Calculated properties

Within r²SCAN, Mn6IrGa in Fm-3m, #225 is found to have a unit-cell volume (Z = 4) of 450.6 Å³ and a volume per atom of 14.08 Å³.

Within LDA, MoIrRh3Ni3 in P-4m2, #115 is found to have a unit-cell volume of 99.14 Å³, a number of formula units Z of 1 and a volume per atom of 12.39 Å³.

Within HSE06, BeSiAsP in Cc, #9 is found to have a unit-cell volume (Z = 4) of 282.7 Å³.

Cs4Cu5ZnHf2F24 in C2/m, #12 was studied in r²SCAN+U, where its unit-cell volume equals 1210 Å³ and its number of atoms in the cell equals 72.